According to r²SCAN + spin-orbit coupling, GaSrAs (Pnma) (remark: The undoped crystal's own electrons and holes change the coefficient by 10 μV/K or more up to 10²⁰ per cm³ at 300 K, up to 10²⁰ at 600 K and up to 10²⁰ at 900 K, and the second set's often at heavier doping and lower temperature too. Those values hang on the overlap, and on giving electrons and holes the same relaxation time. r2SCAN can close a real gap. HSE06 gives these bands no gap) has a σc/τ (undoped, 300 K) of 10 ×10¹⁸ per Ω m s, a σc/τ (undoped, 600 K) of 14 ×10¹⁸ per Ω m s and a σc/τ (undoped, 900 K) of 19 ×10¹⁸ per Ω m s.
At the r²SCAN + spin-orbit coupling level, GeSi3 (P-4m2) (remark: The undoped crystal's own electrons and holes change the coefficient by 10 μV/K or more up to 10¹⁸ per cm³ at 600 K and up to 10¹⁹ at 900 K, and the second set's often at heavier doping and lower temperature too. Those values hang on the gap, and on giving electrons and holes the same relaxation time. r2SCAN usually makes a gap too narrow. HSE06 gives these bands a gap of 0.89 eV) shows a relaxation-time-normalized electrical conductivity of the undoped crystal at 300 K of 4.8e-05 ×10¹⁸ per Ω m s, a relaxation-time-normalized electrical conductivity of the undoped crystal at 600 K of 0.027 ×10¹⁸ per Ω m s and a relaxation-time-normalized electrical conductivity of the undoped crystal at 900 K of 0.33 ×10¹⁸ per Ω m s.
At the r²SCAN + spin-orbit coupling level, BiBaSe2F (P4/nmm) (remark: The undoped crystal's own electrons and holes change the coefficient by 10 μV/K or more up to 10¹⁹ per cm³ at 600 K and up to 10²⁰ at 900 K, and the second set's often at heavier doping and lower temperature too. Those values, of which some even have their sign reversed, hang on the gap, and on giving electrons and holes the same relaxation time. r2SCAN usually makes a gap too narrow. HSE06 gives these bands a gap of 0.54 eV) shows a relaxation-time-normalized electrical conductivity of the undoped crystal at 300 K of 0.0039 ×10¹⁸ per Ω m s, a relaxation-time-normalized electrical conductivity of the undoped crystal at 600 K of 0.45 ×10¹⁸ per Ω m s and a relaxation-time-normalized electrical conductivity of the undoped crystal at 900 K of 2.7 ×10¹⁸ per Ω m s.
At the HSE06 + spin-orbit coupling level, AlAuTe (C2/m) shows an undoped electrical conductivity over relaxation time along the best-conducting direction at 300 K of 54 ×10¹⁸ per Ω m s, an undoped electrical conductivity over relaxation time along the best-conducting direction at 600 K of 57 ×10¹⁸ per Ω m s, an undoped electrical conductivity over relaxation time along the best-conducting direction at 900 K of 63 ×10¹⁸ per Ω m s, a second-largest eigenvalue of the σ/τ tensor at zero doping and 300 K of 52 ×10¹⁸ per Ω m s, a second-largest eigenvalue of the σ/τ tensor at zero doping and 600 K of 55 ×10¹⁸ per Ω m s and a second-largest eigenvalue of the σ/τ tensor at zero doping and 900 K of 60 ×10¹⁸ per Ω m s.
According to r²SCAN + spin-orbit coupling, PdAg2CaF6 (C2/m) (remark: The undoped crystal's own electrons and holes change the coefficient by 10 μV/K or more up to 10¹⁸ per cm³ at 900 K, and the second set's often at heavier doping and lower temperature too. Those values hang on the gap, and on giving electrons and holes the same relaxation time. r2SCAN usually makes a gap too narrow. HSE06 gives these bands a gap of 3.35 eV; The holes are so heavy that they may hop rather than move in bands, which the calculation assumes) has an undoped electrical conductivity over relaxation time along the best-conducting direction at 900 K of 0.00098 ×10¹⁸ per Ω m s, a second-largest eigenvalue of the σ/τ tensor at zero doping and 900 K of 0.00035 ×10¹⁸ per Ω m s and a σ3/τ (undoped, 900 K) of 0.00019 ×10¹⁸ per Ω m s.
According to r²SCAN + spin-orbit coupling, Ga2SnTe (I-42d) (remark: The undoped crystal's own electrons and holes change the coefficient by 10 μV/K or more up to 10¹⁹ per cm³ at 600 K and up to 10¹⁹ at 900 K, and the second set's often at heavier doping and lower temperature too. Those values, of which some even have their sign reversed, hang on the gap, and on giving electrons and holes the same relaxation time. r2SCAN usually makes a gap too narrow. HSE06 gives these bands a gap of 0.56 eV) has a σa/τ (undoped, 300 K) of 0.014 ×10¹⁸ per Ω m s, a σa/τ (undoped, 600 K) of 0.24 ×10¹⁸ per Ω m s, a σa/τ (undoped, 900 K) of 0.86 ×10¹⁸ per Ω m s, a σc/τ (undoped, 300 K) of 0.015 ×10¹⁸ per Ω m s, a σc/τ (undoped, 600 K) of 0.26 ×10¹⁸ per Ω m s and a σc/τ (undoped, 900 K) of 0.93 ×10¹⁸ per Ω m s.
According to r²SCAN + spin-orbit coupling, Au2SrBa4O8 (I4/mmm) has a relaxation-time-normalized electrical conductivity of the undoped crystal at 900 K of 0.00041 ×10¹⁸ per Ω m s.
At the HSE06 + spin-orbit coupling level, AlSiP (R3m) shows a σa/τ (undoped, 900 K) of 0.00044 ×10¹⁸ per Ω m s and a σc/τ (undoped, 900 K) of 8e-05 ×10¹⁸ per Ω m s.
At the DFT-HSE06 level, NdLi3Sb2 (P-3m1) shows a σa/τ (undoped, 300 K) of 0.35 ×10¹⁸ per Ω m s, a σa/τ (undoped, 600 K) of 1.8 ×10¹⁸ per Ω m s, a σa/τ (undoped, 900 K) of 4.4 ×10¹⁸ per Ω m s, a σc/τ (undoped, 300 K) of 0.83 ×10¹⁸ per Ω m s, a σc/τ (undoped, 600 K) of 4.0 ×10¹⁸ per Ω m s and a σc/τ (undoped, 900 K) of 8.2 ×10¹⁸ per Ω m s.
At the r²SCAN + spin-orbit coupling level, HgGeSe (Pmn2_1) (remark: The undoped crystal's own electrons and holes change the coefficient by 10 μV/K or more up to 10¹⁹ per cm³ at 600 K and up to 10²⁰ at 900 K, and the second set's often at heavier doping and lower temperature too. Those values, of which some even have their sign reversed, hang on the gap, and on giving electrons and holes the same relaxation time. r2SCAN usually makes a gap too narrow. HSE06 gives these bands a gap of 0.45 eV) shows a σc/τ (undoped, 300 K) of 0.0020 ×10¹⁸ per Ω m s, a σc/τ (undoped, 600 K) of 0.21 ×10¹⁸ per Ω m s and a σc/τ (undoped, 900 K) of 1.2 ×10¹⁸ per Ω m s.
According to HSE06 + spin-orbit coupling, AgMgInSe3 (Cm) has an undoped electrical conductivity over relaxation time along the best-conducting direction at 900 K of 0.0061 ×10¹⁸ per Ω m s, a second-largest eigenvalue of the σ/τ tensor at zero doping and 900 K of 0.0036 ×10¹⁸ per Ω m s and a σ3/τ (undoped, 900 K) of 0.0030 ×10¹⁸ per Ω m s.
According to r²SCAN + spin-orbit coupling, BaCu2SnS4 (C2) (remark: The undoped crystal's own electrons and holes change the coefficient by 10 μV/K or more up to 10¹⁸ per cm³ at 900 K, and the second set's often at heavier doping and lower temperature too. Those values hang on the gap, and on giving electrons and holes the same relaxation time. r2SCAN usually makes a gap too narrow. HSE06 gives these bands a gap of 2.13 eV) has a relaxation-time-normalized electrical conductivity of the undoped crystal at 900 K of 0.0054 ×10¹⁸ per Ω m s.